Computed values

Y5AsSe4 (No. 71) by r2SCAN -> conventional cell volume (20 atoms) 481.0 Å³
Cs2Au2Se3S (No. 38) by r2SCAN -> conventional cell volume 512.5 Å³, number of formula units Z 2, volume per atom 32.03 Å³
WCo5 (No. 189) by r2SCAN (remark: doubtful) -> cell volume V (6 atoms) 67.92 Å³
Co3Pt2Ni3 (No. 47) by PET-OMat-S (machine-learned potential) -> volume of the unit cell (Z = 1) 97.30 Å³
Rb2ZrCl6 (No. 87) by r2SCAN -> unit cell volume 534.5 Å³, number of formula units Z 2, volume per atom 29.70 Å³
Hg4ZnSe5 (No. 160) by PBEsol+U -> unit cell volume (hexagonal axes) 826.5 Å³, number of formula units Z 3
PrScOS2 (No. 129) by r2SCAN (remark: doubtful: the cell isn't fully relaxed) -> unit cell volume 193.7 Å³, number of atoms in the cell 10, volume per atom 19.37 Å³
Be5Zn7AsP7 (No. 115) by r2SCAN -> conventional cell volume (Z = 4) 1307 Å³